Calculated properties

Crystal  Symmetry  Method  Remark  Hole mass (harmonic mean over directions) [m_e]
Li$_3$AcAs$_2$  P$\bar{3}$m1  MS0  -  0.369
BaPbZr$_2$O$_6$  Imm2  MS-B86bl  -  1.283
CsRbLi2SSe  Amm2  BLYP+D3  doubtful  1.385
ordered TlAgSe$_{0.5}$S$_{0.5}$  Ima2  DFT (PBEsol)  doubtful: the gap is so narrow that the bands may be inverted  0.604
Ba$_3$Al$_4$O$_9$  R$\bar{3}$m  r2SCAN meta-GGA  doubtful  1.954
ScGaCO  R-3m  r2SCAN meta-GGA  -  0.300
Ca$_3$BPO$_3$  P6$_3$/mmc  DFT-LDA  doubtful  1.507
SbAsS$_3$  Pmn2$_1$  r2SCAN+D3(BJ)  -  1.041
Cu$_2$HgBr$_3$I  P1  GFN1-xTB (tight binding)  doubtful  3.931
ordered Ba$_3$Mo$_{0.5}$W$_{0.5}$O$_6$  R$\bar{3}$  r2SCAN meta-GGA  doubtful  4.037
CsHgF  P4/nmm  PBEsol+D3  doubtful: the gap is so narrow that the bands may be inverted  1.099
Mg$_3$CdZn$_2$S$_6$  P3m1  DFT-LDA  -  0.582